Simulation summary

At the LDA level, In₂N₅Sc₂Y (space group R3m) (under uniaxial strain of +1% in the [0001] direction) shows a computed smallest direct gap of 0.951 eV.

At the r2SCAN level, CuPtSrZn (space group R3m) (under uniaxial strain of +1.6% in the [11̄00] direction) shows a volume of 21.6 Å³ per atom.

According to PBEsol, CuIrSn₄ (space group P4/mmm) (remark: without LO-TO splitting) has a highest zone-center phonon frequency of 180 cm⁻¹.

At the HSE06 level, RaAg6Se4 (space group I4/mmm) shows a computed band gap of 0.16 eV.

According to r2SCAN+rVV10 shifted to the HSE06 gap, Br₃Pd (space group C2/c) has a computed onset above band gap of 0.31 eV, an onset of direct absorption at 10 per μm of 1.45 eV, a direct absorption at 589 nm of 69 per μm and an efficiency of an ideal solar cell 0.5 μm thick by direct absorption of 24.0 %.

At the r2SCAN+U level, NaCo(SO₄)F·2H₂O (space group P2₁/m) shows an elastic constant (C44) of 20.4 GPa, an elastic constant (C55) of 23.4 GPa, an elastic constant (C66) of 21.2 GPa, an elastic constant (C15) of -12.5 GPa, an elastic constant (C25) of -10.0 GPa and an elastic constant (C35) of -8.9 GPa.

At the r2SCAN level, a neutral Si vacancy in Zr3SiO8 (space group I-42m) (Si-rich) shows a change of net moment of 0.0 μB.

At the r2SCAN+rVV10 level, C₉H₁₀AsNO₄ (space group P1̄) shows an electrons per atom (filled shells, C 2p) of 2.8, a band centre from the valence band top (filled shells, C 2p) of -4.62 eV, an electrons per atom (filled shells, H 1s) of 0.6, a band centre from the valence band top (filled shells, H 1s) of -5.99 eV, an electrons per atom (filled shells, As 4s) of 0.7 and a band centre from the valence band top (filled shells, As 4s) of -10.17 eV.

According to r2SCAN, ordered SrIn₀.₅Ga₀.₅ (space group P2₁/m) has a nearest neighbours (In–Ga) of 2.90 Å and a nearest neighbours (Sr–Ga) of 3.35 Å.

According to r2SCAN, LiZn₁₃ (space group Fm3̄c) has a unscreened plasma energy of free electrons of 3.85 eV, a lowest plasmon of 11.66 eV, a plasmonic quality −ε1/ε2 at 633 nm of 0.44, a sunlight absorbed by an opaque piece of 29 %, a daylight through a 10 nm film of 10 % and a mean interband ε2 from 800 to 2500 nm of 59.

According to PBEsol, Ge₃La₃Ru₂ (space group C2/m) has a lowest optical phonon at the zone centre (negative if imaginary) of 16.39 cm⁻¹.

At the r2SCAN+rVV10 level, Ac₂I₇K (space group Cmmm) shows a mean Bader charge (K) of 0.93 e, a mean Bader charge (Ac) of 2.05 e and a mean Bader charge (I) of -0.72 e.

At the r2SCAN level, ordered ZrTa₀.₅Nb₀.₅Ge (space group Immm) shows a density of states within about 0.4 eV of the Fermi level of 0.483 states/eV per atom.

According to r2SCAN shifted to the HSE06 gap, Hg1212 (Hg1212) has a computed onset above band gap of 0.91 eV, an onset of direct absorption at 10 per μm of 2.43 eV, a direct absorption at 589 nm of 0.00 per μm and an efficiency of an ideal solar cell 0.5 μm thick by direct absorption of 7.9 %.

According to r2SCAN, EuPd2Ge (space group Pnma) has a quadrupole coupling size (Pd) of 110 MHz, a highest NQR line (Pd) of 30.3 MHz, a field gradient Vzz (Ge) of 4.53 ×10²¹ V/m², a field gradient's asymmetry (Ge) of 0.60, a quadrupole coupling size (Ge) of 21.5 MHz and a highest NQR line (Ge) of 3.47 MHz.

According to r2SCAN, copper germanium selenide (Cu₂GeSe₃) (space group Cmc2₁) has a hole mass (along c) of 0.86 m_e, a hole mass (along b) of 0.99 m_e and a hole mass (along a) of 2.3 m_e. Experiment gives Cu2GeSe3 (Imm2) a hole mass of 0.4 m_e.

According to r2SCAN shifted to the HSE06 gap, Ca3Ce2TiP6 (space group C2/m) has a computed onset above band gap of 0.65 eV, an onset of direct absorption at 10 per μm of 1.36 eV, a direct absorption at 589 nm of 62 per μm and an efficiency of an ideal solar cell 0.5 μm thick by direct absorption of 11.1 %.

According to r2SCAN+rVV10 with HSE06 band edges, MoTe2 on MoSe2 (remark: this method failed a lab check: barrier for holes) has a hole barrier from the lower sheet into the upper of -0.473 eV.

At the r2SCAN+U level, anatase titanium(IV) oxide shows a density of 3.86 g/cm³ and an energy above competing phases of -151 meV/atom. Experimentally, TiO2 (I41/amd) has a density of 3.84 g/cm³ (anatase, specific gravity).

At the r2SCAN+U level, Br₆LiRb₂U (space group Fm3̄m) shows an electron density of states mass of 1.4 m_e, an effective density of conduction states at 300 K of 4.3e+19 per cm³, a distance to the next conduction band of its spin of 0.01 eV, a distance to the conduction bottom of the other spin of 0.04 eV, a hole mass of 41 m_e and a hole density of states mass of 15 m_e.

At the r2SCAN level, Ga₄Pd₄Pt₅ (space group I4/m) shows a states at the Fermi level per eV per atom of its element (Pd 4d) of 0.31, a states at the Fermi level per eV per atom of its element (Pt 5d) of 0.33, a states at the Fermi level per eV per atom of its element (Ga 4s) of 0.051 and a states at the Fermi level per eV per atom of its element (Ga 4p) of 0.29.

According to r2SCAN, Cu₃Nd₃Sb₄ (space group I4̄3d) has an electrons per atom (filled shells, Nd 5d) of 2.3, a band centre from the valence band top (filled shells, Nd 5d) of -2.62 eV, an electrons per atom (filled shells, Cu 3d) of 9.7, a band centre from the valence band top (filled shells, Cu 3d) of -3.36 eV, an electrons per atom (filled shells, Sb 5s) of 1.6 and a band centre from the valence band top (filled shells, Sb 5s) of -9.41 eV.

According to r2SCAN+rVV10, Pu₃Rb₄Se₈Th (space group R3̄m) has a site moments (Th) of 0.04 μB and a site moments (Pu) of 5.05 μB.

According to HSE06, LaAgO (space group P4/nmm) has a lowest optical phonon at the zone centre (negative if imaginary) of 43.93 cm⁻¹.